DFT results

AlIn3Sb4 [Pmm2, No. 25] by MACE-MPA-0 (machine-learned potential) -> cell volume V 275.1 Å³, number of formula units Z 1
MoRe3 [Pmm2] by MACE-MPA-0 (machine-learned potential) -> cell volume V 61.49 Å³, number of formula units Z 1, volume per atom 15.37 Å³